When MgVO3 (space group Cmcm, #63) ((100) in-plane biaxial strain of +2.4%) is calculated with PBEsol+DMFT, the largest lasting moment of a d shell in the paramagnet is 1.018 μB and the largest instantaneous moment of a d shell is 1.588 μB.

When C12H9N3O2S (space group P-1, #2) is calculated with r2SCAN+rVV10, the mean electron effective mass is 9.70 m_e.

We ran r2SCAN on a (10-2)-oriented Na2Tl5Ag3Mg2Hg2S14 surface (space group P21, #4) and found that its surface energy is 0.23 J/m2.

When Li5AgCu4 (space group Cmmm, #65) is calculated with r2SCAN, the lowest optical phonon at the zone centre (negative if imaginary) is 56.75 cm⁻¹.

We ran PET-OMAD-S (machine-learned potential) on MgCdTeSe (space group P4/mmm, #123) (superlattice, 1/1 stacking) and found that its shear modulus (Hill average) is 30.21 GPa, its Young's modulus (Hill average) is 77.59 GPa, its elastic constant C11 is 94.95 GPa, its elastic constant C12 is 48.00 GPa, its elastic constant C13 is 32.79 GPa and its elastic constant C33 is 123.3 GPa.

We ran r2SCAN with HSE06's shift on amorphous hafnium yttrium zirconium scandium oxide (Hf0.42Y0.26Zr0.19Sc0.13O1.805) (remark: a learned potential made the glass) and found that its computed Tauc gap is 5.316 eV and its refractive index at 633 nm is 2.103.

We ran r2SCAN+U on a random mixed crystal of Ni0.5Co0.5Ta2O6 (space group P42/mnm, #136) and found that its mean sizes of spin moments in atomic spheres (Co) is 2.62 μB and its mean sizes of spin moments in atomic spheres (Ni) is 1.71 μB.

We ran r2SCAN shifted to the HSE06 gap on PtInF7 (space group P21/c, #14) and found that its onset of direct absorption at 1 per μm is 4.07 eV, its computed onset above band gap is 0.26 eV, its onset of direct absorption at 10 per μm is 5.01 eV, its direct absorption at 589 nm is 0.00 per μm and its efficiency of an ideal solar cell 0.5 μm thick by direct absorption is 0.0 %.

When TiNbTe4 (space group P2/m, #10) is calculated with r2SCAN+rVV10, the plasma frequency is 3.29 eV, the rms Fermi velocity is 4.37 ×10⁵ m/s, the resistivity times mean free path is 20.8 ×10⁻¹⁶ Ω m², the lowest plasma frequency is 1.68 eV, the highest plasma frequency is 4.05 eV and the resistivity times mean free path along best axis is 14.5 ×10⁻¹⁶ Ω m².

We ran r2SCAN on Y3CoIn (space group P-1, #2) and found that its bulk modulus is 54 GPa.

We ran r2SCAN+U on a (010)-oriented clinopyroxene CaCoSi2O6 surface (top layer half a plane of O, then Ca, from the bulk band edges) and found that its surface electron affinity is 2.78 eV.

We ran r2SCAN+U on NaCeIn2Br6 (space group R3, #146) and found that its electrons per atom (filled shells, Ce 5d) is 1.6, its electrons per atom (filled shells, Ce 4f) is 1.2, its band centre from the valence band top (filled shells, Ce 4f) is -0.12 eV, its electrons per atom (filled shells, In 5s) is 1.9, its band centre from the valence band top (filled shells, In 5s) is -2.40 eV and its electrons per atom (filled shells, In 5p) is 0.7.